Calculated properties

Within r2SCAN with HSE06 band edges, a substitutional cerium impurity at the lead site in Li₁₄O₁₄Pb₃Rb₂ (#71) (most favourable growth environment for this defect, position 4i, (x, y, z) = (0, 0, 0.23)) is found to have a formation energy at the VBM for charge state +1 of -0.84 eV and a formation energy at the VBM for charge state 0 of -0.05 eV.
Within r2SCAN, harmonic, Sr7In3O2 (Cmmm) is found to have a lowest Γ-point optical phonon frequency (r2SCAN, negative if imaginary) of 54 cm⁻¹, a highest optical phonon frequency at the Gamma point calculated with r2SCAN without LO/TO splitting of 305 cm⁻¹, a lowest phonon frequency at cell-doubling wave vectors from r2SCAN (negative values denote imaginary modes) of 19 cm⁻¹, a phonon ω_min (r2SCAN, negative if imaginary, else 0) of 0 cm⁻¹, a highest r2SCAN phonon frequency of 336 cm⁻¹ and an average phonon frequency ⟨ω⟩ calculated with r2SCAN of 125 cm⁻¹.
La2RuGa2 (C2/m) was studied in r2SCAN, where its DOS at EF equals 0.45 per eV per atom.
Within HSE06, InAl2P3 (Imm2) (at 4 GPa) is found to have a calculated energy gap of 2.16 eV.
Within r2SCAN+U, Ca3Ge3V2O12 (P-1) is found to have a ΔEf of -2.66 eV/atom.
Within r2SCAN, YLuSi2O7 (C2) is found to have a static dielectric constant ε0 of 8.6.
Within r2SCAN, YSO (Y2SiO5) (P21/c) (at 600 K) is found to have a κ_lat of 1.8 W/m·K, a κL (isotopically pure) of 1.8 W/m·K, a phonon thermal conductivity for a grain size of 100 nm of 1.7 W/m·K, a phonon thermal diffusivity Dph of 0.60 mm²/s, an isochoric volumetric heat capacity of 2.99 MJ/(m³ K) and an anharmonic phonon linewidth as a percentage of phonon frequency (weighted by heat capacity) of 5.3.
Within PET-OMat-S+D3(BJ) (machine-learned potential), a sheet of RhPCl2 (P3m1) (1 layer) is found to have a cleavage energy Ecl of 0.23 J m-2.
Within HSE06, the F_i–C_O center in m-hafnia (remark: C_O–F_i can rearrange into a lower defect; F_i can rearrange into a lower defect) is found to have a pair binding energy (n-type limit, EF = Ec, energy cost of separating the pair) of -0.17 eV.
Fe2Co3Ga (P-3m1) was studied in r2SCAN, where its maximum local magnetic moment equals 3.04 μB, its magnetization equals 1.71 T, its Fermi-level spin polarization magnitude equals 68 % and its FM stabilisation energy against the most favourable competing order equals 107 meV per magnetic atom.
NaCaHCl2 (P4/nmm) was studied in r2SCAN, where its E_hull equals 20 meV per atom, its crystal binding energy relative to isolated atoms equals 3.49 eV/atom and its density ρ equals 2.35 g/cc.
A randomly substituted solid solution of V3Si0.25Sb0.75 (Pm-3n) was studied in r2SCAN, where its cell volume per atom equals 14.3 Å³/atom.
Within r2SCAN+rVV10, tetragonal BaZrN2(001)/orthorhombic PdSe2(001) is found to have a work of separation W_sep of 0.65 J m-2, a shortest interfacial contact distance of 3.31 Å and an interface dipole potential step ΔV of -2.35 eV.
Within r2SCAN, TaZn2Al (P4/mmm) is found to have a ΔEf of -0.21 eV/atom.
As measured, Tb(OH)3 (P63/m) has a density of 5660 kg/m³ (hexagonal). hexagonal Tb(OH)3 (P63/m) was studied in r2SCAN, where its shear modulus of elasticity equals 34.9 GPa, its tensile modulus equals 92.0 GPa, its Poisson's ratio σ equals 0.32, its density ρ equals 5.74 g/cc, its bulk modulus under hydrostatic loading equals 81.8 GPa and its elastic anisotropy (universal index) equals 0.27.
Within HSE06, δ-tungsten mononitride (P-6m2) (+1% biaxial strain in the (10-10) plane) is found to have a lowest zone-centre optic mode frequency (negative when imaginary) of 464.2 cm⁻¹.
C7H9FO3 (P212121) was studied in r2SCAN+rVV10, where its F-site Vzz equals 28.7 ×10²¹ V/m² and its EFG asymmetry parameter η at the F site equals 0.02.
Within r2SCAN, ZrPd2Pt5 (I4/mmm) is found to have an unscreened Drude plasma frequency ħω_p of 4.01 eV, a minimum unscreened plasma energy over polarizations of 2.95 eV, a localised surface plasmon Q factor (−ε1/ε2) for 633 nm light of 0.45, an absorptance averaged over the solar spectrum in the opaque limit of 33 %, a daylight transmission at 10 nm thickness of 18 % and a hyperbolic window width of 0.00 eV.
Within r2SCAN, NbIn5Al (Cmcm) is found to have a density ρ of 7.00 g/cc, a crystal binding energy relative to isolated atoms of 3.21 eV/atom and a Fermi-level density of states of 0.48 per eV per atom.
Within r2SCAN, the (10-12) face of Ca6GaN5 (P63/mcm) (outermost layer Ca, subsurface N, Ca and CaN) is found to have a surface energy of 0.83 J m-2.
a CoSi2 contact to c-BN(110) was studied in r2SCAN, where its areal energy density of the interface equals 4.32 J m-2.
When FeTiO3 (R-3) is measured, the formation enthalpy is -1207.1 kJ/mol (298 K). Within HSE06+D3, ilmenite FeTiO3 (R-3) (remark: D3 may have made this false) is found to have a ΔEf of -2.57 eV/atom.
Within r2SCAN+U, CeZr2F11 (Ibam) is found to have an avg. Bader vol. (Ce) of 17.1 Å³, an avg. Bader vol. (Zr) of 9.7 Å³ and an avg. Bader vol. (F) of 15.1 Å³.
ZnInGaS4 (I-4) was studied in r2SCAN, where its Ga 4s-band center vs. VBM (occupied states) equals -7.36 eV, its Ga 4p electron count per atom (filled states) equals 1.7, its S 3p electron count per atom (filled states) equals 4.8 and its S 3p-band center vs. VBM (occupied states) equals -2.09 eV.